trigonal La<sub>2</sub>O<sub>3</sub>(0001)/rhombohedral Ba<sub>3</sub>Nb<sub>2</sub>O<sub>8</sub>(0001) interface | r2SCAN+rVV10 | ideal work of separation 0.712 J m-2 | shortest distance across the interface 2.46 Å | dipole-induced potential shift at the interface 1.82 eV
tetragonal CdSnP<sub>2</sub>(101)/trigonal Mg<sub>3</sub>Nb<sub>6</sub>O<sub>11</sub>(01-12) interface | r2SCAN+rVV10 | ideal work of separation 1.86 J m-2 | shortest distance across the interface 2.33 Å | dipole-induced potential shift at the interface 1.28 eV
Cmc21 Si2N2O(110) on P-3m1 SrMg2N2(10-11) | r2SCAN+rVV10 | ideal work of separation 2.09 J m-2 | shortest distance across the interface 1.75 Å | dipole-induced potential shift at the interface 3.43 eV
cubic CaS(100)/tetragonal AlGaAs<sub>2</sub>(001) [zincblende (100)] interface | r2SCAN+rVV10 | ideal work of separation 0.775 J m-2 | shortest distance across the interface 2.50 Å | dipole-induced potential shift at the interface -1.48 eV
R-3m RbLuS2(0001) on Cmc21 Cs2Se3(110) | r2SCAN+rVV10 | ideal work of separation 0.38 J m-2 | shortest distance across the interface 3.27 Å | dipole-induced potential shift at the interface -1.75 eV
cubic La<sub>2</sub>Hf<sub>2</sub>O<sub>7</sub>(110)/cubic SrO(100) interface | r2SCAN+rVV10 | ideal work of separation 1.14 J m-2 | shortest distance across the interface 2.09 Å | dipole-induced potential shift at the interface 1.09 eV
hexagonal Zr(10-10)/monoclinic Nb<sub>6</sub>C<sub>5</sub>(11-1) interface | r2SCAN+rVV10 | ideal work of separation 5.33 J m-2 | shortest distance across the interface 2.21 Å | Φ(film) − Φ(substrate) -0.53 eV
fcc Rh(111)/α-ZnAl<sub>2</sub>S<sub>4</sub>(110) interface | r2SCAN+rVV10 (remark: this method failed a lab check: work of separation) | ideal work of separation 1.71 J m-2